DFT results

crystal	symmetry	system	functional	density of electronic states g(E) within roughly 0.4 eV on either side of the Fermi level [states/eV per atom]
Au8AgSn2 intermetallic	C2/m, No. 12	under uniaxial strain of -1% in the [100] direction	SG4	0.295